crystal & space group & system & functional & remark & energy per atom referenced to the R3m structure [meV atom⁻¹] \\
\hline
4H-silicon carbide & - & initial structure: P63mc, variant 2 & MS-B86bl & - & -0.22 \\
1T-NbS2 & P-3m1 & - & r²SCAN+rVV10 & doubtful: it includes the strain energy of another functional's geometry & 20.23 \\